Calculated properties

r2SCAN gives VRu₂Ir₆ intermetallic [C2/m] an energy above the convex hull of 87 meV/atom, an energy of cohesion of 6.85 eV/atom, a DOS at the Fermi level of 0.95 per eV per atom, a Sommerfeld constant without mass enhancement of 20.07 mJ/(mol K²), a ρ of 18.67 g/cm^3 and a formation energy per atom including spin-orbit coupling of -0.193 eV/atom. r2SCAN predicts that the lanthanum magnesium platinum silicide LaMgPt₂Si₂ [P3̄m1] has an energy above the convex hull of 27 meV/atom, an energy of cohesion of 5.41 eV/atom, a DOS at the Fermi level of 0.44 per eV per atom, a Sommerfeld constant without mass enhancement of 6.30 mJ/(mol K²), a ρ of 9.00 g/cm^3 and a formation energy per atom including spin-orbit coupling of -1.008 eV/atom. r2SCAN gives Eu2TiSbO7 [Ima2] an energy above the convex hull of 0.0 meV/atom, an energy of cohesion of 5.78 eV/atom, a DOS at the Fermi level of 0.70 per eV per atom, a Sommerfeld constant without mass enhancement of 18.3 mJ/(mol K²), a ρ of 6.88 g/cm^3 and a formation energy per atom including spin-orbit coupling of -2.919 eV/atom. PBEsol+DMFT gives the (010) facet of tantalum nickel phosphide TaNiP [Pnma] (3.6 Å film) a Sommerfeld coefficient γ of 2.991 mJ/(mol K²). r2SCAN gives Na3PtH4 [Cmcm] a vibrational entropy at 50 K of 25.6 J/(mol K), a vibrational entropy at 100 K of 70.4 J/(mol K), a vibrational entropy at 200 K of 139.2 J/(mol K), a vibrational entropy at 298 K of 188.0 J/(mol K), a vibrational entropy at 600 K of 290.4 J/(mol K) and a vibrational entropy at 1000 K of 377.6 J/(mol K). r2SCAN+rVV10 predicts that TaBSe [R3̄m] has an energy above the convex hull of 0.0 meV/atom, an energy of cohesion of 6.66 eV/atom, a DOS at the Fermi level of 0.16 per eV per atom, a Sommerfeld constant without mass enhancement of 1.14 mJ/(mol K²), a ρ of 9.97 g/cm^3 and a formation energy per atom including spin-orbit coupling of -0.878 eV/atom. PBEsol+DMFT predicts that Fe₂Co₅ intermetallic [R3̄m] has a Sommerfeld coefficient γ of 101.64 mJ/(mol K²). r2SCAN predicts that Sc2MgTiO [P4/mmm] has an energy above the convex hull of 88 meV/atom, an energy of cohesion of 4.68 eV/atom, a DOS at the Fermi level of 0.37 per eV per atom, a Sommerfeld constant without mass enhancement of 4.40 mJ/(mol K²) and a ρ of 3.50 g/cm^3. r2SCAN gives LuCuGa₂ intermetallic [Cmcm] an energy above the convex hull of 5 meV/atom, an energy of cohesion of 4.00 eV/atom, a DOS at the Fermi level of 0.35 per eV per atom, a Sommerfeld constant without mass enhancement of 3.28 mJ/(mol K²) and a ρ of 9.35 g/cm^3. r2SCAN gives the nickel gold selenide Ni₂AuSe₄ [P1̄] an energy above the convex hull of 85 meV/atom, an energy of cohesion of 3.47 eV/atom, a DOS at the Fermi level of 0.59 per eV per atom, a Sommerfeld constant without mass enhancement of 9.66 mJ/(mol K²), a ρ of 6.85 g/cm^3 and a formation energy per atom including spin-orbit coupling of -0.206 eV/atom. r2SCAN gives Ca2GeB2O7 [P-421m] a vibrational entropy at 50 K of 5 J/(mol K), a vibrational entropy at 100 K of 30 J/(mol K), a vibrational entropy at 200 K of 102 J/(mol K), a vibrational entropy at 298 K of 168 J/(mol K), a vibrational entropy at 600 K of 329 J/(mol K) and a vibrational entropy at 1000 K of 468 J/(mol K). PBEsol+DMFT gives A15 Nb₃Si a Sommerfeld coefficient γ of 13.040 mJ/(mol K²). In the lab, it shows a Sommerfeld coefficient of 24 mJ/(mol K²) (A15). r2SCAN predicts that the scandium aluminum nitride ScAl₃N₄ [Cm] has a mean atomic volume Vat (T = 300 K) of 11.44 Å³ per atom, a crystal density (300 K) of 3.30 g/cm^3, a static-lattice bulk modulus of 186 GPa, a B(0 K) of 181 GPa, a B(300 K) of 181 GPa and a Cp(300 K) of 129.6 J/(mol K). r2SCAN predicts that chalcopyrite TlCuS₂ [I4̄2d] has a CV,m at 50 K of 35.2 J/(mol K), a CV,m at 100 K of 62.0 J/(mol K), a CV,m at 200 K of 86.0 J/(mol K), a CV,m at 298 K of 93.2 J/(mol K), a CV,m at 600 K of 98.0 J/(mol K) and a CV,m at 1000 K of 99.2 J/(mol K). r2SCAN+rVV10 predicts that amorphous Ge8Se52Te40 (remark: a learned potential made the glass) has a phonon contribution to the entropy at room temperature of 5.60 k_B per atom and a ZPE of 21.6 meV/atom. PBEsol+DMFT at 600 K with a fixed double counting, paramagnetic predicts that B20 CoSi [P213] has a paramagnetic DMFT band gap of 0.0 eV, a DMFT quasiparticle mass enhancement m*/mb of 1.31, a γ per formula unit (DMFT) of 1.0 mJ/(mol K²), a largest DMFT instantaneous on-site magnetic moment (z component) of 1.32 μ_B and a largest screened local moment along one axis from paramagnetic DMFT of 0.09 μ_B. In the lab, it shows a Sommerfeld coefficient of 1.3 mJ/(mol K²). PBEsol+DMFT predicts that a (001) film of Co2PtNi2 (about 8 Å thick ({110} on the underlying tetragonal axes), with Pd for the outermost Co) has a Sommerfeld coefficient γ of 74.15 mJ/(mol K²). PBEsol+DMFT predicts that Rh₂PdZn₃ intermetallic [P4/mmm] (+1% biaxial strain in the (100) plane) has a Sommerfeld coefficient γ of 5.814 mJ/(mol K²). r2SCAN+rVV10 gives SrCl2·2H2O [C2/c] a vibrational entropy at 50 K of 18.9 J/(mol K), a vibrational entropy at 100 K of 58.5 J/(mol K), a vibrational entropy at 200 K of 128.7 J/(mol K), a vibrational entropy at 298 K of 180.9 J/(mol K), a vibrational entropy at 600 K of 290.7 J/(mol K) and a vibrational entropy at 1000 K of 382.5 J/(mol K). When it is measured, the standard entropy is 218 J/(mol K) for SrCl2(H2O)2 (298 K). r2SCAN predicts that the bismuth cadmium oxide BiCdO₃ [R3] has a CV,m at 50 K of 27.0 J/(mol K), a CV,m at 100 K of 56.0 J/(mol K), a CV,m at 200 K of 91.0 J/(mol K), a CV,m at 298 K of 106.0 J/(mol K), a CV,m at 600 K of 119.5 J/(mol K) and a CV,m at 1000 K of 122.5 J/(mol K). r2SCAN predicts that Ba20RhRu11O48 [Pm] has an energy above the convex hull of 0.0 meV/atom, an energy of cohesion of 5.37 eV/atom, a DOS at the Fermi level of 0.13 per eV per atom, a Sommerfeld constant without mass enhancement of 24.0 mJ/(mol K²) and a ρ of 6.18 g/cm^3. r2SCAN predicts that LaGeS3 [P21/c] has a CV,m at 50 K of 35.0 J/(mol K), a CV,m at 100 K of 71.0 J/(mol K), a CV,m at 200 K of 103.0 J/(mol K), a CV,m at 298 K of 113.5 J/(mol K), a CV,m at 600 K of 121.5 J/(mol K) and a CV,m at 1000 K of 123.5 J/(mol K). r2SCAN gives La₃Cu₂Al₇ intermetallic [R3̄m] an energy above the convex hull of 0.0 meV/atom, an energy of cohesion of 4.24 eV/atom, a DOS at the Fermi level of 0.45 per eV per atom, a Sommerfeld constant without mass enhancement of 12.8 mJ/(mol K²) and a ρ of 5.07 g/cm^3. PBEsol+DMFT predicts that Co₂In₂Cu intermetallic [R3m] (on the lattice of Co2Ag2Cu) has a Sommerfeld coefficient γ of 34.845 mJ/(mol K²).